DFT results

Q: What does DFT (PBEsol) give for La3RuPb (Pm-3m)?
A: The unit cell volume is 156.3 Å³ and the number of atoms in the cell is 5.

Task: estimate the r²SCAN+U result for Na2WCl6 (P21/c, #14).
Answer: unit cell volume 444.2 Å³, number of atoms in the cell 18 and volume per atom 24.68 Å³